Calculated properties

Rb₂LiRhF₆ (Fm3̄m) by PET-OMat-S+D3(BJ) (machine-learned potential) => conventional cell volume 563.4 Å³, number of formula units Z 4, volume per atom 14.08 Å³
YCuZnSb₂ (P3m1) by DFT-r2SCAN => volume of the conventional unit cell 118.5 Å³, number of formula units Z 1
Hf₂SSe₃ (Pm) by r2SCAN+D3(BJ) => unit cell volume 146.5 Å³, number of formula units Z 1
CrMoCN (P3m1) by DFT-r2SCAN => unit cell volume 73.46 Å³, number of atoms in the cell 8, volume per atom 9.182 Å³
BiGa3N4 (Pmm2) by GFN1-xTB (tight binding) => cell volume V (Z = 1) 115.4 Å³, volume per atom 14.43 Å³
HfWN₂ (P6̄m2) by DFT-PBEsol => unit cell volume 43.21 Å³, number of formula units Z 1
RbTmO₂ (R3̄m) by DFT-r2SCAN => volume of the unit cell (hexagonal axes, Z = 3) 199.8 Å³, volume per atom 16.65 Å³
In₄AlP₃As₂ (R3m) by PET-OMAD-S+D3(BJ) (machine-learned potential) => volume of the unit cell (hexagonal axes, 30 atoms) 740.7 Å³
RuNiSi₂ (P2₁) by DFT-PBEsol => unit-cell volume (8 atoms) 95.74 Å³
InGaAlN3 (Cm) by DFT (LDA) => cell volume V 144.4 Å³, number of formula units Z 2
Ru3CoNi2 (Pmmm) by PET-OMat-S (machine-learned potential) => conventional cell volume 73.77 Å³, number of formula units Z 1
Ge2HfZrO6 (R3m) by SevenNet-0 (machine-learned potential) => cell volume V (hexagonal axes) 437.7 Å³, number of formula units Z 3
TbMgNi₄H₄ (Pmn2₁) by DFT-r2SCAN => unit cell volume (Z = 2) 192.4 Å³, volume per atom 9.620 Å³
Ti3Sn11O7 (C2/m) by DFT-r2SCAN => volume of the conventional unit cell (Z = 4) 1652 Å³
Tl₂MgPdF₆ (I4/mmm) by DFT-r2SCAN => unit cell volume (Z = 2) 311.2 Å³
Sc₄CoNi₂Pt (R3̄m) by DFT-r2SCAN => conventional cell volume (hexagonal axes, Z = 3) 389.8 Å³, volume per atom 16.24 Å³
ordered Ba₀.₅Sr₀.₅Si₂ (Immm) by r2SCAN+D3(BJ)+SOC => unit-cell volume (12 atoms) 286.2 Å³, volume per atom 23.85 Å³
AuCoSn₂ (P3m1) by DFT-PBEsol => volume of the conventional unit cell (Z = 3) 228.9 Å³
Ba₂PdCuSb₂ (P6̄m2) by DFT-HSE06 => volume of the unit cell (Z = 1) 179.1 Å³, volume per atom 29.84 Å³
Ti₄ZnAlN₂ (P6̄m2) by PET-OMat-S (machine-learned potential) => conventional cell volume (Z = 1) 106.1 Å³
Co₃Ni₂Pt (C2/m) by DFT-r2SCAN => volume of the conventional unit cell (Z = 2) 138.5 Å³, volume per atom 11.54 Å³
CoAgSn2 (Pmn21) by DFT-PBEsol => cell volume V (8 atoms) 147.2 Å³
MgIn₃Ga₂O₈ (Imm2) by MACE-MPA-0 (machine-learned potential) => conventional cell volume (Z = 2) 353.6 Å³
K₄ReN₃ (C2/c) by DFT-r2SCAN => unit cell volume 722.9 Å³, number of formula units Z 4